When Li5ScPd6 (space group Cmmm, #65) is calculated with r²SCAN, the g(E_F) is 0.21 per eV per atom.